Simulation summary

## InGaO2 (R-3m)
HSE06 + spin-orbit coupling results
undoped Seebeck coefficient at room temperature: 145 μV K⁻¹
undoped Seebeck coefficient at 600 K: 95 μV K⁻¹
undoped Seebeck coefficient at 900 K: 66 μV K⁻¹

## GaCdSbS (R3m, #160), Si substituting for Ga (Si_Ga), Δμ at the growth limit of lowest defect ΔHf
r2SCAN+rVV10 with HSE06 band edges results
formation energy with the Fermi level at midgap: 0.49 eV

## TaEuSr2O6 (R-3, #148)
DFT (r2SCAN) results
total magnetic moment per atom: 0.60 μB/atom

## Mn3V6Ti2Hf (Immm, #71), (001) in-plane biaxial strain of -3.6%
PET-OMat-S (machine-learned potential) results
average volume per atom: 13.3 Å^3/atom

## Ba2Ge2Te5 (Pna21, #33)
r2SCAN + spin-orbit coupling results
spin splitting of the valence band: 4 meV
spin-orbit-induced spin splitting in the conduction band: 0.00 meV
spin-splitting coefficient α for conduction electrons: 0.19 eV Å

## TiMg (P-6m2, #187)
hybrid DFT (HSE06) results
calculated VBM–CBM gap: 0.00 eV

## In2Ra3O6 (I4/mmm, #139)
DFT (r2SCAN) results
conduction-band effective mass: 0.31 m0

## LaBiS (P4/nmm)
DFT (r2SCAN) results
remark: doubtful: the k-mesh, or the interpolation on it, may be too coarse
electronic density of states near the Fermi level (within about 0.2 eV): 0.066 states/eV per atom

## Al3Nb2Hf4C3 (C2/c, #15), neutral H in an interstitial position (H_i), pure-element reservoirs, 24-atom supercell
DFT-PBEsol results
energy of formation: -0.61 eV

## beta-Ga2O3, defect pair of S substituting for O and Li in an interstitial position (S_O–Li_i)
hybrid DFT (HSE06) results
μ_spin(q = +3): 0 Bohr magnetons
μ_spin(q = +1): 0 Bohr magnetons

## Al3NiHf3Ge2 (P-62m, #189)
DFT (r2SCAN) results
mean imaginary dielectric constant ε₂ due to interband transitions at wavelengths of 800 to 2500 nm: 31

## Al2PtIrMn2Ti2 (P-4m2, #115)
r2SCAN + spin-orbit coupling results
magnetic anisotropy energy density: 2.11 MJ/m³
magnetic anisotropy ΔE: 1.5 meV per magnetic atom

## IrSc3O (R-3c, #167)
DFT-PBEsol results
lowest optical phonon frequency at Γ (imaginary shown as negative): 44.74 cm^-1

## Ni12GaGe3 (P4/mmm)
DFT (r2SCAN) results
magnetization: 0.11 T
spin polarization of the density of states at the Fermi level: -72 %

## Mg4CuO5 (I4/mmm, #139)
DFT (r2SCAN) results
average volume per atom: 9.3 Å^3/atom

## Sr2CaB2O6 (C2/m)
DFT-PBEsol results
G_VRH: 41.38 GPa
Young's modulus E in the Hill approximation: 108.8 GPa
highest Γ-point phonon frequency of the simulation cell: 1252 cm^-1
Poisson's ratio (Hill): 0.314
longitudinal wave velocity of the polycrystalline aggregate: 6.126 km s⁻¹
transverse acoustic velocity vT in polycrystalline form: 3.188 km s⁻¹

## LuNbS4 (C2/c)
SevenNet-l3i5 (machine-learned potential) results
K0: 70 GPa

## Bi3TeO9B (P63, #173)
DFT (r2SCAN) results
ε∞: 4.75
ε0 − ε∞: 21.9
index of refraction (n): 2.18
birefringence Δn: 0.002
reflectance in the transparent region below the gap: 0.138
αel: 26.1 Å³ per formula unit

## rock salt ZnO(311) surface (Fm-3m, #225), outermost layer half a layer of O, subsurface Zn, from the bulk band edges
DFT (r2SCAN) results
surface ionization energy: 5.96 eV
expt.: ZnO (P63mc): surface ionisation energy 7.3 eV (n-type, photoelectric emission)

## LaScAu4In2 (R-3m)
DFT (r2SCAN) results
free-carrier plasma frequency: 4.56 eV
rms electron group velocity at EF: 5.98 ×10⁵ m/s
figure of merit ρ0λ: 15.3 ×10⁻¹⁶ Ω m²
smallest principal plasma frequency: 4.39 eV
max. plasma freq.: 4.64 eV
ρλ product along the best axis: 15.1 ×10⁻¹⁶ Ω m²

## crystalline ScVN2 deposited on a-ZrO2, with 7 interfacial O atoms per nm²
r2SCAN with HSE06 band edges results
remark: a learned potential made the glass; doubtful
p-type barrier height: 4.175 eV

## C3H9SBr (P21/m, #11)
r2SCAN+rVV10 results
dNN(C–H): 1.09 Å
dNN(C–S): 1.79 Å
dNN(H–Br): 2.78 Å

## Cs2MgCl4 (Pnma), (100) surface, ending in Cs over 2 Cl, Cl, Mg and Cs
r2SCAN+rVV10 results
calculated band gap at the surface: 5.06 eV

## Ca3Sr3As4P2 (P-62m, #189), holes
r2SCAN + spin-orbit coupling results
remark: The undoped crystal's own electrons and holes change the coefficient by 10 μV/K or more up to 10¹⁹ per cm³ at 600 K and up to 10²⁰ at 900 K, and the second set's often at heavier doping and lower temperature too. Those values, of which some even have their sign reversed, hang on the gap, and on giving electrons and holes the same relaxation time. r2SCAN usually makes a gap too narrow. HSE06 gives these bands a gap of 0.65 eV
peak τ-scaled power factor σS²/τ at room temperature under the constraint abs(S) ≥ 100 μV K⁻¹: 3.6 ×10¹⁰ W/(m K² s)

## MoTeSe/PtTeS bilayer
r2SCAN+rVV10 with HSE06 band edges results
remark: this method failed a lab check: barrier for holes
valence band offset Ev(PtTeS) − Ev(MoTeSe): -0.565 eV

## ZnBa2TeS5 (Cmc21, #36)
r2SCAN+rVV10 results
conduction-band effective mass: 0.46 m0

## InMn8Ta3 (P3m1, #156)
DFT (r2SCAN) results
Ta 5d contribution to N(EF) in states per eV per Ta atom: 0.72
Mn 3d contribution to N(EF) in states per eV per Mn atom: 0.59
In 5s contribution to N(EF) in states per eV per In atom: 0.027
In 5p contribution to N(EF) in states per eV per In atom: 0.15

## Sn2OsCoNb2(114) surface (I-42d, #122)
DFT (r2SCAN) results
surface energy per unit area: 2.02 J/m^2

## AgCa2SbS4 (Fmm2, #42)
DFT (r2SCAN) results
remark: signs depend on the cell's orientation
SHG coefficient d32: -20.4 pm/V
SHG coefficient d31: -14.3 pm/V
SHG coefficient d33: -1.98 pm/V

## PbCl3F4 (P-1, #2)
r2SCAN+rVV10 results
average QTAIM charge of Pb: 2.48 e
average QTAIM charge of Cl: 0.03 e
average QTAIM charge of F: -0.64 e

## Nb4Li2O11 (Cc, #9)
hybrid DFT (HSE06) results
average volume per atom: 12.1 Å^3/atom

## In4Ag2Au3 (P3m1, #156), neutral antisite In on the Au sublattice (In_Au) (next to 4 Ag and 4 In), 36 atoms/cell
DFT (LDA) results
electronic density of states near the Fermi level (within about 0.4 eV): 0.345 states/eV per atom